- ScZr$_3$Sb$_2$ (#107), 121Sb Mössbauer spectroscopy: r2SCAN mean isomer shift δ with respect to InSb 2.26 mm/s
- La2RhPt3Sb4 (P-4m2), 121Sb Mössbauer spectrum: r2SCAN mean isomer shift δ with respect to InSb 0.97 mm/s
- MgNb$_2$Co$_3$Sb$_3$ (#9), 121Sb Mössbauer spectroscopy: r2SCAN mean isomer shift δ with respect to InSb 2.87 mm/s
- Ca$_2$Pt$_4$AgSb$_3$ (#115), 121Sb Mössbauer spectroscopy: r2SCAN mean isomer shift δ with respect to InSb 1.86 mm/s
- SbTe (P-3m1), 121Sb Mössbauer spectrum: r2SCAN+rVV10 mean isomer shift δ with respect to InSb -5.01 mm/s